Calculated properties

[r²SCAN] Sn2Au5Ba (Immm): interband part of Im ε(ω) at a photon energy of 0.5 eV = 73, interband part of Im ε(ω) at a photon energy of 0.75 eV = 47, interband part of Im ε(ω) at a photon energy of 1 eV = 22, interband part of Im ε(ω) at a photon energy of 1.25 eV = 17, interband part of Im ε(ω) at a photon energy of 1.5 eV = 19, interband part of Im ε(ω) at a photon energy of 2 eV = 21
[r²SCAN] In6Ni3Pr (Pmmn): interband part of Im ε(ω) at a photon energy of 0.5 eV = 65, interband part of Im ε(ω) at a photon energy of 0.75 eV = 34, interband part of Im ε(ω) at a photon energy of 1 eV = 26, interband part of Im ε(ω) at a photon energy of 1.25 eV = 26, interband part of Im ε(ω) at a photon energy of 1.5 eV = 24, interband part of Im ε(ω) at a photon energy of 2 eV = 22
[r²SCAN] Ni3YB2 (P6/mmm): interband part of Im ε(ω) at a photon energy of 0.5 eV = 61, interband part of Im ε(ω) at a photon energy of 0.75 eV = 29, interband part of Im ε(ω) at a photon energy of 1 eV = 18, interband part of Im ε(ω) at a photon energy of 1.25 eV = 23, interband part of Im ε(ω) at a photon energy of 1.5 eV = 18, interband part of Im ε(ω) at a photon energy of 2 eV = 12
[r²SCAN] PdCo2Zr8 (C2/m): interband part of Im ε(ω) at a photon energy of 0.5 eV = 69, interband part of Im ε(ω) at a photon energy of 0.75 eV = 56, interband part of Im ε(ω) at a photon energy of 1 eV = 45, interband part of Im ε(ω) at a photon energy of 1.25 eV = 39, interband part of Im ε(ω) at a photon energy of 1.5 eV = 32, interband part of Im ε(ω) at a photon energy of 2 eV = 22
[r²SCAN] Ru5Nb2TaB2 (P4/mbm): interband part of Im ε(ω) at a photon energy of 3 eV = 32, interband part of Im ε(ω) at a photon energy of 5 eV = 17
[r²SCAN] Zn4IrHf5 (P4/mmm): interband part of Im ε(ω) at a photon energy of 3 eV = 14, interband part of Im ε(ω) at a photon energy of 5 eV = 9.7
[r²SCAN] IrZnB (P21/m): interband part of Im ε(ω) at a photon energy of 0.5 eV = 9.5, interband part of Im ε(ω) at a photon energy of 0.75 eV = 8.9, interband part of Im ε(ω) at a photon energy of 1 eV = 11, interband part of Im ε(ω) at a photon energy of 1.25 eV = 12, interband part of Im ε(ω) at a photon energy of 1.5 eV = 15, interband part of Im ε(ω) at a photon energy of 2 eV = 19
[r²SCAN] V2Ta2C3 (C2/m): interband part of Im ε(ω) at a photon energy of 3 eV = 16, interband part of Im ε(ω) at a photon energy of 5 eV = 11
[r²SCAN] Cu2S (P21): interband part of Im ε(ω) at a photon energy of 0.5 eV = 6.6, interband part of Im ε(ω) at a photon energy of 0.75 eV = 5.3, interband part of Im ε(ω) at a photon energy of 1 eV = 5.2, interband part of Im ε(ω) at a photon energy of 1.25 eV = 5.9, interband part of Im ε(ω) at a photon energy of 1.5 eV = 5.8, interband part of Im ε(ω) at a photon energy of 2 eV = 7.1
[r²SCAN] InPt2La2 (P4/mbm): interband part of Im ε(ω) at a photon energy of 3 eV = 14, interband part of Im ε(ω) at a photon energy of 5 eV = 7.7
[r²SCAN+rVV10] H2ICl2 (C2/c): interband part of Im ε(ω) at a photon energy of 3 eV = 1.1, interband part of Im ε(ω) at a photon energy of 5 eV = 0.11
[r²SCAN] Zn6TiMg5 (Cmmm): interband part of Im ε(ω) at a photon energy of 0.5 eV = 104, interband part of Im ε(ω) at a photon energy of 0.75 eV = 75, interband part of Im ε(ω) at a photon energy of 1 eV = 55, interband part of Im ε(ω) at a photon energy of 1.25 eV = 38, interband part of Im ε(ω) at a photon energy of 1.5 eV = 36, interband part of Im ε(ω) at a photon energy of 2 eV = 28
[r²SCAN] Mo4Ta3Ti (P4/mmm): interband part of Im ε(ω) at a photon energy of 3 eV = 19, interband part of Im ε(ω) at a photon energy of 5 eV = 17
[r²SCAN] ZnRh3 (Cmmm): interband part of Im ε(ω) at a photon energy of 0.5 eV = 178, interband part of Im ε(ω) at a photon energy of 0.75 eV = 84, interband part of Im ε(ω) at a photon energy of 1 eV = 57, interband part of Im ε(ω) at a photon energy of 1.25 eV = 46, interband part of Im ε(ω) at a photon energy of 1.5 eV = 33, interband part of Im ε(ω) at a photon energy of 2 eV = 20
[r²SCAN] Ga4Pt3Ca2Si (P-4m2): interband part of Im ε(ω) at a photon energy of 3 eV = 7.7, interband part of Im ε(ω) at a photon energy of 5 eV = 6.7
[r²SCAN] Tl5Pr3 (Cmcm): interband part of Im ε(ω) at a photon energy of 3 eV = 16, interband part of Im ε(ω) at a photon energy of 5 eV = 6.4